{"compound": "BeAl2O4", "space_group": "R-3", "method": "r2SCAN", "degree of cancellation of the positive thermal expansivity contribution by negative-γ phonon modes at room temperature (r2SCAN meta-GGA) [%]": 30, "mean linear thermal expansion coefficient at room temperature within the full quasi-harmonic approximation (r2SCAN) [ppm/°C]": 1.9, "experiment": "BeAl2O4 (chrysoberyl, Pnma): linear thermal expansion coefficient = 6 10⁻⁶/K (principal axis 2)"}
{"compound": "Ca3VN3", "space_group": "Cmcm", "method": "r2SCAN", "degree of cancellation of the positive thermal expansivity contribution by negative-γ phonon modes at room temperature (r2SCAN meta-GGA) [%]": 0.00, "mean linear thermal expansion coefficient at room temperature within the full quasi-harmonic approximation (r2SCAN) [ppm/°C]": 11.5, "relaxation strength for thermoelastic damping (TED) at room temperature from r2SCAN [parts per thousand]": 14.19}